HSE06 run on SnZnCu2Te3Se in P1 finished: band strength A of the most intense infrared absorption with the HSE06 hybrid functional = 179 km/mol per formula unit, total IR intensity per unit volume (HSE06) = 3.76 km/mol per Å³, HSE06 IR intensity ratio I_max/ΣI = 22 %, frequency of the highest optical mode at Γ calculated with the HSE06 hybrid functional, neglecting LO–TO splitting = 211 1/cm